Simulation summary

NaTl2CrCl6 (space group P-3m1) by DFT-PBEsol → unit-cell volume (Z = 1) 277.4 Å³
TaMo3 (space group P4/mmm) by EAM (force field) → conventional cell volume (4 atoms) 64.43 Å³
InGaSeTe (space group P42/mcm) by MACE-MPA-0 (machine-learned potential) → unit cell volume 473.8 Å³, number of formula units Z 4
ZnIn2Ga3 (space group Cm) by DFT-r2SCAN → volume of the conventional unit cell (Z = 2) 244.8 Å³
In2AlSbAs2 (space group Imm2) by PET-OMat-S (machine-learned potential) → cell volume V (Z = 2) 355.4 Å³
HfZrSi2O8 (space group Pm) by MACE-MPA-0 (machine-learned potential) → unit cell volume 124.5 Å³, number of formula units Z 1
IrIn6Si2O8 (space group Fm-3m) by DFT-PBEsol → conventional cell volume (Z = 4) 1003 Å³, volume per atom 14.75 Å³
CeZr3O8 (space group Pm-3m) by SevenNet-l3i5 (machine-learned potential) → volume of the conventional unit cell 142.9 Å³, number of atoms in the cell 12
Ti3B2 (space group Pnnm) by DFT-r2SCAN → volume of the conventional unit cell 240.6 Å³, number of atoms in the cell 20
ScMnFe5InSn5 (space group Cmmm) by DFT-r2SCAN → volume of the unit cell 902.7 Å³, number of atoms in the cell 52
Zr(CO3)F2 (space group Cmm2) by DFT-HSE06 → volume of the conventional unit cell (Z = 2) 199.8 Å³, volume per atom 14.27 Å³
C12H8Cl4N2 (space group C2/c) by r²SCAN+rVV10 → volume of the unit cell (104 atoms) 1186 Å³
Ni6BSn2 (space group Fm-3m) by HSE12 → unit cell volume 425.4 Å³, number of atoms in the cell 36
CSi3 (space group P-4m2) by PET-OMAD-S (machine-learned potential) → volume of the unit cell (Z = 1) 58.38 Å³
V4Fe4Bi3As (space group P-43m) by DFT-PBEsol → conventional cell volume (Z = 1) 190.7 Å³, volume per atom 15.89 Å³
KLiBeTe2 (space group P3m1) by DFT-r2SCAN → cell volume 136.0 Å³, number of atoms in the cell 5, volume per atom 27.20 Å³
Pd4Sn (space group Fdd2) by DFT-r2SCAN → unit cell volume (Z = 8) 640.4 Å³
BiIn (space group P4/mmm) by PET-OMAD-S (machine-learned potential) → volume of the unit cell 56.82 Å³, number of atoms in the cell 2
NaMgPtSn (space group F-43m) by DFT-r2SCAN → cell volume 292.6 Å³, number of atoms in the cell 16, volume per atom 18.29 Å³
Lu2MoO6 (space group P2/c) by r²SCAN+U → cell volume V 427.0 Å³, number of formula units Z 4
CeIr6Sb (space group Fm-3m) by DFT-r2SCAN → unit cell volume 514.6 Å³, number of formula units Z 4
metallic silver (space group R-3m) by optB88-vdW → volume of the unit cell (hexagonal axes) 164.4 Å³, number of atoms in the cell 9
L12-ordered Ni3Co by DFT-PBEsol → unit cell volume 41.59 Å³, number of formula units Z 1, volume per atom 10.40 Å³
BiInF6 (space group P-3) by SevenNet-l3i5 (machine-learned potential) (remark: doubtful: it relaxed to a cell whose proportions differ from the given one's by over 8%) → unit cell volume 453.9 Å³, number of atoms in the cell 24
Cs6PtO2 (space group P-31m) by r²SCAN+rVV10 → unit cell volume 336.5 Å³, number of atoms in the cell 9
Mo2GaC (space group P-6m2) by DFT-r2SCAN → unit cell volume (Z = 1) 52.08 Å³
Ag18Bi5WSe18 (space group P3) by r²SCAN+rVV10 → conventional cell volume (42 atoms) 973.6 Å³, volume per atom 23.18 Å³
SrCaCo2N2 (space group Pmmm) by DFT-r2SCAN → cell volume V (6 atoms) 97.02 Å³, volume per atom 16.17 Å³
Y3Pt5Al6 (space group C2/m) by DFT-r2SCAN → cell volume (28 atoms) 503.2 Å³, volume per atom 17.97 Å³
Sc4Se3STe2 (space group C2) by HSE03+SOC → unit-cell volume 530.6 Å³, number of atoms in the cell 20, volume per atom 26.53 Å³
ZnHgS2 (space group P-4m2) by r²SCAN+D4 → volume of the conventional unit cell (4 atoms) 89.33 Å³
Mg6PbO8 (space group Fm-3m) by DFT-PBEsol → cell volume V (60 atoms) 640.3 Å³